Computed values

1. LaMn5Si3 in Cmcm: DFT (r2SCAN) energy above hull 65 meV/atom, cohesive energy 4.20 eV/atom, states at Fermi level 0.55 per eV per atom, unenhanced Sommerfeld coefficient 11.70 mJ/(mol K²), density 5.52 g/cm³
2. Bi3Te2S in P-3m1: r²SCAN+rVV10 energy above hull 53 meV/atom, cohesive energy 2.85 eV/atom, states at Fermi level 0.03 per eV per atom, unenhanced Sommerfeld coefficient 0.36 mJ/(mol K²), density 7.82 g/cm³, formation energy with spin-orbit coupling -0.157 eV/atom; vs experiment: density = 8.03 g/cm³ (sulphotsumoite, from X-ray cell)
3. LiS₃SeSn₂ in R-3m: DFT (r2SCAN) energy above hull 48 meV/atom, cohesive energy 3.46 eV/atom, states at Fermi level 0.35 per eV per atom, unenhanced Sommerfeld coefficient 5.81 mJ/(mol K²), density 4.26 g/cm³, formation energy with spin-orbit coupling -0.666 eV/atom
4. Pd₅Pt₆Zn in Immm: DFT (r2SCAN) energy above hull 7 meV/atom, cohesive energy 4.82 eV/atom, states at Fermi level 1.47 per eV per atom, unenhanced Sommerfeld coefficient 41.5 mJ/(mol K²), density 16.38 g/cm³, formation energy with spin-orbit coupling -0.149 eV/atom
5. Al₈Rh₄Zr₃ in Fm-3m: DFT (r2SCAN) energy above hull 10 meV/atom, cohesive energy 5.42 eV/atom, states at Fermi level 0.30 per eV per atom, unenhanced Sommerfeld coefficient 10.5 mJ/(mol K²), density 6.32 g/cm³
6. BaSrSn2 in Cmcm: DFT (r2SCAN) energy above hull 23 meV/atom, cohesive energy 3.39 eV/atom, states at Fermi level 0.33 per eV per atom, unenhanced Sommerfeld coefficient 3.16 mJ/(mol K²), density 5.18 g/cm³, formation energy with spin-orbit coupling -0.800 eV/atom
7. Ag₆AuIn₂ in C2/m: DFT (r2SCAN) energy above hull 26 meV/atom, cohesive energy 2.90 eV/atom, states at Fermi level 0.27 per eV per atom, unenhanced Sommerfeld coefficient 5.67 mJ/(mol K²), density 10.86 g/cm³, formation energy with spin-orbit coupling -0.079 eV/atom
8. WRh3 in P63/mmc: DFT (r2SCAN) energy above hull 0.0 meV/atom, cohesive energy 6.35 eV/atom, states at Fermi level 0.77 per eV per atom, unenhanced Sommerfeld coefficient 7.28 mJ/(mol K²), density 14.56 g/cm³, formation energy with spin-orbit coupling -0.273 eV/atom
9. MgPdZr₄ in P4/mmm: DFT (r2SCAN) energy above hull 24 meV/atom, cohesive energy 4.99 eV/atom, states at Fermi level 0.78 per eV per atom, unenhanced Sommerfeld coefficient 11.04 mJ/(mol K²), density 6.36 g/cm³
10. CoNTi₆ in P-1: DFT (r2SCAN) energy above hull 87 meV/atom, cohesive energy 5.26 eV/atom, states at Fermi level 0.67 per eV per atom, unenhanced Sommerfeld coefficient 12.56 mJ/(mol K²), density 5.14 g/cm³
11. La2Rh7 in R-3m: DFT (r2SCAN) energy above hull 10 meV/atom, cohesive energy 5.59 eV/atom, states at Fermi level 0.92 per eV per atom, unenhanced Sommerfeld coefficient 19.44 mJ/(mol K²), density 10.34 g/cm³
12. AgCaGa₂ in Pnma: DFT (r2SCAN) energy above hull 2 meV/atom, cohesive energy 3.11 eV/atom, states at Fermi level 0.34 per eV per atom, unenhanced Sommerfeld coefficient 3.20 mJ/(mol K²), density 6.03 g/cm³
13. AgAu5Al4 in Immm: DFT (r2SCAN) energy above hull 111 meV/atom, cohesive energy 3.67 eV/atom, states at Fermi level 0.28 per eV per atom, unenhanced Sommerfeld coefficient 6.7 mJ/(mol K²), density 11.35 g/cm³, formation energy with spin-orbit coupling -0.256 eV/atom
14. B₆SiW₁₂ in Im-3: DFT (r2SCAN) energy above hull 116 meV/atom, cohesive energy 7.40 eV/atom, states at Fermi level 0.46 per eV per atom, unenhanced Sommerfeld coefficient 20.5 mJ/(mol K²), density 16.32 g/cm³, formation energy with spin-orbit coupling -0.155 eV/atom
15. niobium(IV) oxide (NbO2) in I4₁/amd: DFT (r2SCAN) energy above hull 72 meV/atom, cohesive energy 6.76 eV/atom, states at Fermi level 0.24 per eV per atom, unenhanced Sommerfeld coefficient 1.68 mJ/(mol K²), density 5.85 g/cm³; vs experiment: NbO2 (I41/a): density = 5.9 g/cm³ (single crystal, 293 K); NbO2 (tetragonal, I41/a): cohesive energy = 6.9272 eV per atom (0 K)
16. Ba4AgZr3O12 in Im-3m: DFT (r2SCAN) energy above hull 63 meV/atom, cohesive energy 6.09 eV/atom, states at Fermi level 0.17 per eV per atom, unenhanced Sommerfeld coefficient 7.8 mJ/(mol K²), density 6.38 g/cm³
17. Nb2Co2Al in P4/mbm: DFT (r2SCAN) energy above hull 154 meV/atom, cohesive energy 5.39 eV/atom, states at Fermi level 0.48 per eV per atom, unenhanced Sommerfeld coefficient 5.70 mJ/(mol K²), density 7.57 g/cm³
18. AgRh₂Sn₄ in R-3m: DFT (r2SCAN) energy above hull 59 meV/atom, cohesive energy 4.12 eV/atom, states at Fermi level 0.38 per eV per atom, unenhanced Sommerfeld coefficient 6.23 mJ/(mol K²), density 8.82 g/cm³, formation energy with spin-orbit coupling -0.285 eV/atom
19. BaIn₂Ni in Cmcm: DFT (r2SCAN) energy above hull 93 meV/atom, cohesive energy 3.27 eV/atom, states at Fermi level 0.53 per eV per atom, unenhanced Sommerfeld coefficient 4.96 mJ/(mol K²), density 6.82 g/cm³
20. YScMg4 in F-43m: DFT (r2SCAN) energy above hull 29 meV/atom, cohesive energy 2.55 eV/atom, states at Fermi level 1.00 per eV per atom, unenhanced Sommerfeld coefficient 14.16 mJ/(mol K²), density 2.58 g/cm³
21. AlScTiZn in I-4m2: DFT (r2SCAN) energy above hull 66 meV/atom, cohesive energy 3.80 eV/atom, states at Fermi level 0.36 per eV per atom, unenhanced Sommerfeld coefficient 3.44 mJ/(mol K²), density 4.44 g/cm³
22. La₃Pd₄Si₂ in C2/m: DFT (r2SCAN) energy above hull 42 meV/atom, cohesive energy 5.08 eV/atom, states at Fermi level 0.76 per eV per atom, unenhanced Sommerfeld coefficient 16.20 mJ/(mol K²), density 7.53 g/cm³
23. AlFeMnMo in F-43m: DFT (r2SCAN) energy above hull 99 meV/atom, cohesive energy 4.39 eV/atom, states at Fermi level 0.36 per eV per atom, unenhanced Sommerfeld coefficient 3.40 mJ/(mol K²), density 7.23 g/cm³
24. Ba₃Bi₃Pd₂ in Cmcm: r²SCAN+rVV10 energy above hull 32 meV/atom, cohesive energy 3.79 eV/atom, states at Fermi level 0.35 per eV per atom, unenhanced Sommerfeld coefficient 6.64 mJ/(mol K²), density 8.29 g/cm³, formation energy with spin-orbit coupling -0.880 eV/atom
25. FeMo₂W₈ in C2/m: DFT (r2SCAN) energy above hull 73 meV/atom, cohesive energy 7.17 eV/atom, states at Fermi level 0.41 per eV per atom, unenhanced Sommerfeld coefficient 10.7 mJ/(mol K²), density 16.69 g/cm³, formation energy with spin-orbit coupling 0.077 eV/atom
26. F₃H₂Hg in P2₁/m: r²SCAN+rVV10 energy above hull 34 meV/atom, cohesive energy 2.89 eV/atom, states at Fermi level 0.03 per eV per atom, unenhanced Sommerfeld coefficient 0.48 mJ/(mol K²), density 6.12 g/cm³, formation energy with spin-orbit coupling -1.538 eV/atom
27. AgPt₂Ti₂ in P4/mbm: DFT (r2SCAN) energy above hull 63 meV/atom, cohesive energy 5.46 eV/atom, states at Fermi level 0.61 per eV per atom, unenhanced Sommerfeld coefficient 7.20 mJ/(mol K²), density 11.97 g/cm³, formation energy with spin-orbit coupling -0.737 eV/atom
28. TiMn2Ir3 in Cmmm: DFT (r2SCAN) energy above hull 21 meV/atom, cohesive energy 6.07 eV/atom, states at Fermi level 0.35 per eV per atom, unenhanced Sommerfeld coefficient 4.86 mJ/(mol K²), density 14.15 g/cm³, formation energy with spin-orbit coupling -0.641 eV/atom
29. PPd₆Zn₂ in P-62m: DFT (r2SCAN) energy above hull 56 meV/atom, cohesive energy 3.91 eV/atom, states at Fermi level 0.41 per eV per atom, unenhanced Sommerfeld coefficient 8.82 mJ/(mol K²), density 10.21 g/cm³
30. MgCo6Ge6 in Immm: DFT (r2SCAN) energy above hull 52 meV/atom, cohesive energy 4.18 eV/atom, states at Fermi level 0.29 per eV per atom, unenhanced Sommerfeld coefficient 8.8 mJ/(mol K²), density 8.13 g/cm³
31. DyRh₅Si₃ in P6₃/m: DFT (r2SCAN) energy above hull 16 meV/atom, states at Fermi level 0.36 per eV per atom, unenhanced Sommerfeld coefficient 7.65 mJ/(mol K²), density 9.47 g/cm³
32. Ta8NbMo2 in C2/m: DFT (r2SCAN) energy above hull 11 meV/atom, cohesive energy 7.48 eV/atom, states at Fermi level 0.99 per eV per atom, unenhanced Sommerfeld coefficient 25.5 mJ/(mol K²), density 14.91 g/cm³, formation energy with spin-orbit coupling -0.086 eV/atom